Simulation summary

r²SCAN with HSE06 band edges run on tetragonal Ba3Sn2 (space group P4_32_12, no. 96), nitrogen on the tin site (NSn), at the allowed chemical potentials that minimize its formation energy finished: defect formation energy of the +1 charge state for EF at the valence band edge = 1.84 eV, defect formation energy of the -1 charge state for EF at the valence band edge = 2.82 eV
r2SCAN meta-GGA run on hexagonal Ho3CuSiSe7 (space group P6_3, no. 173) finished: volume per atom = 23 Å³ per atom
rVV10 run on PbGeCl2I2 (space group P-1), on the lattice of SnPbCl2I2 finished: lowest q = 0 optical phonon frequency ν_opt (minus sign if imaginary) = 27.37 cm^-1
r²SCAN+U run on SrWF6 (space group P-1) finished: Vzz at the Sr nucleus = 4.16 ×10²¹ V/m², EFG asymmetry (Sr) = 0.38, size of the Sr NMR quadrupolar coupling CQ = 30.7 MHz, highest Sr NQR frequency = 5.05 MHz, Vzz at the W nucleus = -18.0 ×10²¹ V/m², EFG asymmetry (W) = 0.51